Q: What does WC give for ScInAl<sub>2</sub>N<sub>4</sub> in P4mm (cell parameters taken from ScGaAl<sub>2</sub>N<sub>4</sub>)?
A: The calculated band gap E<sub>g</sub> is 0.19 eV.

Task: estimate the r2SCAN meta-GGA result for Cs2Ba2U2O9 in P1 (no spin).
Answer: calculated band gap E<sub>g</sub> 2.10 eV

Task: estimate the HSE06 hybrid DFT result for Mg<sub>2</sub>Al<sub>2</sub>Se<sub>5</sub> in Cc.
Answer: calculated band gap E<sub>g</sub> 3.26 eV

Task: estimate the HSE06 hybrid DFT result for RbBrO<sub>3</sub> in R3m.
Answer: calculated band gap E<sub>g</sub> 5.40 eV

Task: estimate the r2SCAN+rVV10 result for Na<sub>2</sub>BeI<sub>4</sub> in Pnma.
Answer: calculated band gap E<sub>g</sub> 4.68 eV

Task: estimate the HSE06 hybrid DFT result for MgZnS2 in I-42d.
Answer: calculated band gap E<sub>g</sub> 3.94 eV

Q: What does HSE06+D3 give for Al<sub>2</sub>SnSb<sub>2</sub> in Pnma?
A: The calculated band gap E<sub>g</sub> is 1.17 eV.

Task: estimate the r2SCAN meta-GGA result for CsCl-type ZrRu.
Answer: calculated band gap E<sub>g</sub> 0.00 eV

Q: What does HSE06 hybrid DFT give for YBi(AsO<sub>4</sub>)<sub>2</sub> in I-4m2?
A: The calculated band gap E<sub>g</sub> is 4.81 eV.

Q: What does DD-RSH-CAM with spin-orbit coupling give for Ba<sub>3</sub>SbCl<sub>3</sub> in Pm-3m?
A: The calculated band gap E<sub>g</sub> is 2.14 eV.

Task: estimate the MS2 result for CsK2Bi in Fm-3m (on the lattice of CsK2Sb).
Answer: calculated band gap E<sub>g</sub> 0.92 eV

Task: estimate the r2SCAN+U result for Ba<sub>3</sub>FeO<sub>4</sub> in P6<sub>3</sub>/m.
Answer: calculated band gap E<sub>g</sub> 2.74 eV